Simulation summary

| Crystal | Space group | Functional | Result |
|---|---|---|---|
| rhombohedral TiMn4S8 | No. 166 | DFT-r2SCAN | ΔE_hull 71 meV per atom; E_coh 4.15 eV atom⁻¹; total DOS at the Fermi energy 0.40 per eV per atom; bare electronic specific heat coefficient γ 12.2 mJ/(mol K²); calculated density 3.59 g/cc |
| Ag3TcCl8 | C222 | r2SCAN+rVV10 | ΔE_hull 22 meV per atom; E_coh 3.02 eV atom⁻¹; total DOS at the Fermi energy 0.48 per eV per atom; bare electronic specific heat coefficient γ 13.6 mJ/(mol K²); calculated density 4.01 g/cc |
| monoclinic NpPdBaS3 | No. 11 | DFT-r2SCAN | ΔE_hull 31 meV per atom; E_coh 5.01 eV atom⁻¹; total DOS at the Fermi energy 0.36 per eV per atom; bare electronic specific heat coefficient γ 5.10 mJ/(mol K²); calculated density 6.32 g/cc; E_form (SOC) -1.765 eV atom⁻¹ |
| Sc2Ni17C3 | R-3m | DFT-r2SCAN | ΔE_hull 82 meV per atom; E_coh 5.07 eV atom⁻¹; total DOS at the Fermi energy 0.77 per eV per atom; bare electronic specific heat coefficient γ 39.8 mJ/(mol K²); calculated density 7.65 g/cc |
| Li2Mg2Rh2InGa | P-4m2 | DFT-r2SCAN | ΔE_hull 14 meV per atom; E_coh 3.35 eV atom⁻¹; total DOS at the Fermi energy 0.40 per eV per atom; bare electronic specific heat coefficient γ 7.52 mJ/(mol K²); calculated density 6.12 g/cc |
| Mg3Ga4Al4 | Immm | DFT-r2SCAN | ΔE_hull 74 meV per atom; E_coh 2.84 eV atom⁻¹; total DOS at the Fermi energy 0.31 per eV per atom; bare electronic specific heat coefficient γ 8.1 mJ/(mol K²); calculated density 3.74 g/cc |
| monoclinic Y4GeAsTe2 | No. 10 | r2SCAN+rVV10 | ΔE_hull 0.0 meV per atom; E_coh 5.31 eV atom⁻¹; total DOS at the Fermi energy 0.26 per eV per atom; bare electronic specific heat coefficient γ 4.88 mJ/(mol K²); calculated density 5.83 g/cc; E_form (SOC) -1.618 eV atom⁻¹ |
| rhombohedral CdLiN | No. 160 | DFT-r2SCAN | ΔE_hull 45 meV per atom; E_coh 2.70 eV atom⁻¹; total DOS at the Fermi energy 0.20 per eV per atom; bare electronic specific heat coefficient γ 1.41 mJ/(mol K²); calculated density 5.07 g/cc |
| tetragonal Bi2CeO4Cl | No. 123 | r2SCAN+U | ΔE_hull 1 meV per atom; total DOS at the Fermi energy 0.27 per eV per atom; bare electronic specific heat coefficient γ 5.12 mJ/(mol K²); calculated density 7.80 g/cc; density of states at the Fermi level with spin-orbit coupling 0.31 per eV per atom |
| TiAu5Zn4 | Pmmm | DFT-r2SCAN | ΔE_hull 15 meV per atom; E_coh 3.05 eV atom⁻¹; total DOS at the Fermi energy 0.35 per eV per atom; bare electronic specific heat coefficient γ 8.2 mJ/(mol K²); calculated density 13.52 g/cc; E_form (SOC) -0.296 eV atom⁻¹ |
| Sr3Ag4Al2 | C2/m | DFT-r2SCAN | ΔE_hull 36 meV per atom; E_coh 2.93 eV atom⁻¹; total DOS at the Fermi energy 0.54 per eV per atom; bare electronic specific heat coefficient γ 11.52 mJ/(mol K²); calculated density 5.30 g/cc |
| tetragonal ZnPt2 | No. 139 | DFT-r2SCAN | ΔE_hull 17 meV per atom; E_coh 4.71 eV atom⁻¹; total DOS at the Fermi energy 0.37 per eV per atom; bare electronic specific heat coefficient γ 2.61 mJ/(mol K²); calculated density 17.37 g/cc; E_form (SOC) -0.407 eV atom⁻¹ |
| tetragonal CuRu3Ca2Ge4 | No. 115 | DFT-r2SCAN | ΔE_hull 40 meV per atom; E_coh 4.73 eV atom⁻¹; total DOS at the Fermi energy 0.56 per eV per atom; bare electronic specific heat coefficient γ 13.1 mJ/(mol K²); calculated density 6.85 g/cc |
| tetragonal ScLaP | No. 139 | DFT-r2SCAN | ΔE_hull 39 meV per atom; E_coh 4.96 eV atom⁻¹; total DOS at the Fermi energy 0.82 per eV per atom; bare electronic specific heat coefficient γ 5.76 mJ/(mol K²); calculated density 5.00 g/cc |
| rhombohedral Al8ZnNi6 | No. 148 | DFT-r2SCAN | ΔE_hull 33 meV per atom; E_coh 4.45 eV atom⁻¹; total DOS at the Fermi energy 0.26 per eV per atom; bare electronic specific heat coefficient γ 9.2 mJ/(mol K²); calculated density 5.19 g/cc |
| monoclinic Cu2Ag2Cl7 | No. 12 | r2SCAN+rVV10 | ΔE_hull 95 meV per atom; E_coh 2.80 eV atom⁻¹; total DOS at the Fermi energy 0.31 per eV per atom; bare electronic specific heat coefficient γ 7.9 mJ/(mol K²); calculated density 3.70 g/cc |